First-principles data

Compound & Symmetry & Functional & Result \\
\hline
AlSbSe3 & Pmc21 & HSE06+D3 & volume of the conventional unit cell 249.2 Å³; number of formula units Z 2 \\
Pt3Se & Cmcm & PBEsol & volume of the conventional unit cell (16 atoms) 259.6 Å³ \\